Simulation summary

formula  symmetry  case  method  remark  result  measured
W3MoTe6Se2  P3m1  electrons  HSE06+SOC  -  Seebeck coefficient at 300 K (doping 1e+18 per cm³) -402 μV/K; Seebeck coefficient at 300 K (doping 1e+19 per cm³) -217 μV/K; Seebeck coefficient at 300 K (doping 1e+20 per cm³) -58 μV/K  -
Al4InAgTe8  C2, monoclinic  -  r2SCAN+SOC  -  valence split off energy 0.49 eV; valence spin splitting 0.00 meV; valence spin splitting coefficient α 0.10 eV Å; conduction spin splitting 4 meV; conduction spin splitting coefficient α 0.30 eV Å  -
C3H10Cl2N2Pt  Pbcm, orthorhombic  -  r2SCAN+rVV10  -  nearest neighbours (N–H) 1.02 Å; nearest neighbours (H–C) 1.09 Å; nearest neighbours (N–Pt) 2.04 Å; nearest neighbours (H–Cl) 2.27 Å  -
BiSn2AgNi3  Cm, monoclinic  -  PBEsol  without LO-TO splitting  top optical phonon 246 cm⁻¹  -
PtCu2Au6  C2/m  -  r2SCAN  -  unscreened plasma energy of free electrons 7.03 eV; least unscreened plasma energy over polarisations 6.66 eV; plasmonic quality −ε1/ε2 at 633 nm 0.69; sunlight absorbed by an opaque piece 29 %; daylight through a 10 nm film 34 %; width of hyperbolic range 0.00 eV  -
ordered Sr0.75Ca0.25  Pm-3m, cubic  -  r2SCAN  -  magnetisation 0.042 T; spin polarisation at Fermi level -13 %  -
PdSr4  I4/mmm, tetragonal  -  r2SCAN+rVV10  -  shear modulus 10.8 GPa; Young's modulus 26.7 GPa; Poisson ratio 0.23; density 3.35 g/cm³; hydrostatic bulk modulus 16.1 GPa; universal anisotropy index 0.17  -
UMgPbBa3O9  P4/nmm, tetragonal  -  r2SCAN  -  shear modulus 65 GPa; Young's modulus 165 GPa  -
Zn4SiGeO8  F-43m  -  r2SCAN  -  energy of formation -1.9 eV per atom  -
Si2Se  Cmcm  sheet, 2 layers  r2SCAN+rVV10  -  cleavage energy 0.3 J/m²  -
IrNiF6  R-3, rhombohedral  -  r2SCAN+U  -  highest phonon frequency 648 cm-1; highest longitudinal phonon frequency at gamma 646 cm-1; mean phonon frequency 301 cm-1; Debye temperature of the mean phonon frequency 578 K; widest phonon gap 55 cm-1; zero point energy 56.0 meV/atom  -
Zn3BeTe4  P-43m  (110) surface  HSE06, as a correction to r2SCAN+rVV10  -  surface ionisation energy by HSE06 5.61 eV; surface electron affinity by HSE06 at the most stable face 2.85 eV  -
Sn2K2S5  C2/c, monoclinic  -  HSE06  -  computed band gap 2.4 eV  band gap = 2.36 eV (monoclinic)
MnK6S4  P6_3mc, hexagonal  -  r2SCAN+rVV10 and HSE06  -  largest shear thickness coupling k2 6.9 %; largest clamped film e31f 0.33 C/m²; largest harvesting figure 1.7 GPa  -
Zr4Si2CN  P-3m1  -1.5% biaxial strain in the (0001) plane  r2SCAN  -  lowest optical phonon at the zone centre (negative if imaginary) 86.29 cm⁻¹  -
SrRu4Sb12  Im-3  (211) surface, ending in Sb over Sb and Sb  r2SCAN  -  work function 4.6 eV  -
Cr2TiNbHf2N6  C2  -  PBEsol+DMFT  -  largest lasting moment of a d shell in the paramagnet 2.328 μB; largest instantaneous moment of a d shell 2.752 μB  -
antiperovskite BiCa3N  Pm-3m, cubic  electrons  HSE06+SOC  -  Seebeck coefficient at 300 K (doping 1e+18 per cm³) -396 μV/K; Seebeck coefficient at 300 K (doping 1e+19 per cm³) -208 μV/K; Seebeck coefficient at 300 K (doping 1e+20 per cm³) -72 μV/K  -
AuCuPt2  I4/mmm, tetragonal  on the lattice of Pt2CuZn  r2SCAN  -  resistivity times mean free path, ρλ (in the basal plane) 7.336 10⁻¹⁶ Ω m²; resistivity times mean free path, ρλ (along c) 7.399 10⁻¹⁶ Ω m²  -
In3Cs2Cl5  C2/m, monoclinic  -  r2SCAN+rVV10 shifted to the HSE06 gap  -  refractive index at long wavelengths 2.06; electronic permittivity 4.26; refractive index at 589 nm 2.30; birefringence at long wavelengths 0.113; birefringence at 589 nm 0.313; onset of direct absorption at 1 per μm 2.31 eV  -
tetragonal NbPd3 (112) with a rhombohedral PdCoO2 (0001) overlayer  -  -  r2SCAN+rVV10  -  work of separation 5.08 J/m²; shortest distance across 2.58 Å; contact potential -0.33 eV  -
Rh4Ca3Ge4  I-43m, cubic  -  r2SCAN  -  unscreened plasma energy of free electrons 2.59 eV; lowest plasmon 13.82 eV; sunlight absorbed by an opaque piece 47 %; daylight through a 10 nm film 34 %; mean interband ε2 from 800 to 2500 nm 37  -
InHgSeBr  P3m1, trigonal  -  HSE06  -  computed least direct gap 1.77 eV; computed band gap with spin-orbit coupling 1.71 eV; computed least direct gap with spin-orbit coupling 1.74 eV  -
ordered Mg0.5Hg0.25Zn0.25S  P-4m2, tetragonal  -  PBEsol  -  volume 22 Å³ per atom  -